formula	space group	theory	remark	net moment [μB/formula unit]
MnNb2Si2	P4/mbm	HSE06	not the ground state	3.19
Hf6MnVN2	Amm2	LDA	another spin order may be lower	2.96
BiCdClO2	Cmcm	r2SCAN+rVV10	-	0.00
Co3Ge2SiTi3	P-62c	PBE	another spin order may be lower	0.52
Dy5Mo2O12	C2/m	r2SCAN	4f moments left out; the magnetic order is undecided	1.00
FeMoO7V	Pm	PBE	-	0.00
Ca3In4Ni4	I-43m	r2SCAN	-	0.00
BaGeO2	Cmcm	HSE06	-	0.00